Q: What does r2SCAN+rVV10 give for the body-centered cubic Ta(110)/orthorhombic LaGaO3(001) interface, coincidence cell 2?
A: The minimum distance across the interface d_min is 2.06 angstrom and the interface dipole Δ is 1.60 eV.

Task: estimate the r2SCAN+rVV10 result for Im-3m Li(100) on P6322 CaTa4O11(11-22).
Answer: minimum distance across the interface d_min 1.80 angstrom and interface dipole Δ -0.918 eV